Ca2TiO4 (calcium titanium oxide) (P4_122) by r²SCANh => conventional cell volume (28 atoms) 376.0 Å³, volume per atom 13.43 Å³
intermetallic Au3Sn (P-6m2) by DFT (LDA) => conventional cell volume (4 atoms) 73.20 Å³
BC3Fe2 (Fmm2) by DFT-PBEsol => conventional cell volume 360.5 Å³, number of atoms in the cell 48
La3As4 (lanthanum arsenide) (P-1) by r²SCAN+rVV10 => conventional cell volume (Z = 2) 395.5 Å³